Calculated properties

Ni2CdO4 (space group I41/a) was studied in PBEsol, where its cell volume equals 301.5 Å³ and its number of atoms in the cell equals 28.
Within MACE-MPA-0 (machine-learned potential), Mg3PAs (space group Cmme) is found to have a unit cell volume (Z = 4) of 458.0 Å³ and a volume per atom of 22.90 Å³.
Within r²SCAN+rVV10, Lu2O2S (space group P-3m1) is found to have a unit cell volume (5 atoms) of 76.00 Å³ and a volume per atom of 15.20 Å³.
Within rigid-ion Morse (force field), B4 MgO is found to have a cell volume V (Z = 2) of 48.24 Å³ and a volume per atom of 12.06 Å³.